Simulation summary

Task: estimate the Boltzmann equation in the hybrid HSE06 result for Cu$_2$MgSiSe$_2$S$_2$ (space group C2).
Answer: HSE06 BTE fraction of phonon thermal conductivity arising from intermode tunneling at room temperature 2.67 %, lattice thermal conductivity anisotropy ratio κ$_{max}$/κ$_{min}$ at room temperature (BTE, HSE06) 1.15, HSE06 Boltzmann-transport lattice thermal conductivity κ$_l$ along the poorest-conducting direction at room temperature 3.92 W/m·K, average frequency-normalised phonon broadening at room temperature at the HSE06 level 3.0 % and orientationally averaged κ$_{ph}$ at room temperature from the BTE with HSE06 force constants 4.20 W/m·K

Q: What does Boltzmann equation in the hybrid HSE06 give for RbCuMnS2 (space group I-4m2)?
A: The HSE06 BTE fraction of phonon thermal conductivity arising from intermode tunneling at room temperature is 6.78 % and the average phonon linewidth-to-frequency ratio at room temperature from the Boltzmann transport equation with HSE06 is 5.11 %.

Task: estimate the Boltzmann equation in the hybrid HSE06 result for BaY$_2$NiO$_5$ (space group Immm).
Answer: HSE06 BTE fraction of phonon thermal conductivity arising from intermode tunneling at room temperature 18.32 % and average frequency-normalised phonon broadening at room temperature at the HSE06 level 5.5 %

Q: What does Boltzmann equation in the hybrid HSE06 give for Nd$_3$TmO$_6$ (space group R$\bar{3}$)?
A: The HSE06 BTE fraction of phonon thermal conductivity arising from intermode tunneling at room temperature is 4.50 %, the lattice thermal conductivity anisotropy ratio κ$_{max}$/κ$_{min}$ at room temperature (BTE, HSE06) is 1.11, the HSE06 Boltzmann-transport lattice thermal conductivity κ$_l$ along the poorest-conducting direction at room temperature is 9.12 W/m·K, the average phonon linewidth-to-frequency ratio at room temperature from the Boltzmann transport equation with HSE06 is 1.81 % and the orientation-averaged phonon thermal conductivity at room temperature calculated with the HSE06 hybrid functional is 9.76 W/m·K.

Q: What does Boltzmann equation in the hybrid HSE06 give for stannite-type CZGeS?
A: The HSE06 BTE fraction of phonon thermal conductivity arising from intermode tunneling at room temperature is 2.01 %, the lattice thermal conductivity anisotropy ratio κ$_{max}$/κ$_{min}$ at room temperature (BTE, HSE06) is 1.13, the HSE06 Boltzmann-transport lattice thermal conductivity κ$_l$ along the poorest-conducting direction at room temperature is 7.38 W/m·K, the average phonon linewidth-to-frequency ratio at room temperature from the Boltzmann transport equation with HSE06 is 2.94 % and the orientation-averaged phonon thermal conductivity at room temperature calculated with the HSE06 hybrid functional is 8.02 W/m·K.

Task: estimate the Boltzmann equation in the hybrid HSE06 result for Ba$_2$GeP$_2$ (space group P2$_1$/c).
Answer: HSE06 BTE fraction of phonon thermal conductivity arising from intermode tunneling at room temperature 6.99 %, lattice thermal conductivity anisotropy ratio κ$_{max}$/κ$_{min}$ at room temperature (BTE, HSE06) 1.14, HSE06 Boltzmann-transport lattice thermal conductivity κ$_l$ along the poorest-conducting direction at room temperature 1.70 W/m·K, average phonon linewidth-to-frequency ratio at room temperature from the Boltzmann transport equation with HSE06 1.78 % and orientation-averaged phonon thermal conductivity at room temperature calculated with the HSE06 hybrid functional 1.8 W/m·K

Q: What does Boltzmann equation in the hybrid HSE06 give for karrooite (MgTi$_2$O$_5$)?
A: The HSE06 BTE fraction of phonon thermal conductivity arising from intermode tunneling at room temperature is 7.63 %, the HSE06 anisotropy ratio (max/min) of the lattice thermal conductivity at room temperature is 1.2, the phonon thermal conductivity κ$_{ph}$ at room temperature in the direction of poorest heat conduction, calculated with HSE06 is 9.15 W/m·K, the average frequency-normalised phonon broadening at room temperature at the HSE06 level is 2.9 % and the orientationally averaged κ$_{ph}$ at room temperature from the BTE with HSE06 force constants is 9.93 W/m·K.

Q: What does Boltzmann equation in the hybrid HSE06 give for SnSiO4 (space group I-4)?
A: The HSE06 BTE fraction of phonon thermal conductivity arising from intermode tunneling at room temperature is 6.70 %, the lattice thermal conductivity anisotropy ratio κ$_{max}$/κ$_{min}$ at room temperature (BTE, HSE06) is 1.43, the HSE06 Boltzmann-transport lattice thermal conductivity κ$_l$ along the poorest-conducting direction at room temperature is 2.04 W/m·K, the average phonon linewidth-to-frequency ratio at room temperature from the Boltzmann transport equation with HSE06 is 3.86 % and the orientation-averaged phonon thermal conductivity at room temperature calculated with the HSE06 hybrid functional is 2.63 W/m·K.